1. monoclinic Ag<sub>3</sub>O<sub>8</sub>P<sub>2</sub>Rh (C2/m, monoclinic), electron transport: r2SCAN with spin–orbit coupling Seebeck coefficient S at room temperature and doping concentration 1e+18 cm⁻³ -437 μV/K, Seebeck coefficient S at room temperature and doping concentration 1e+19 cm⁻³ -248 μV/K, Seebeck coefficient S at room temperature and doping concentration 1e+20 cm⁻³ -132 μV/K, Seebeck coefficient S at room temperature and doping concentration 1e+21 cm⁻³ -98 μV/K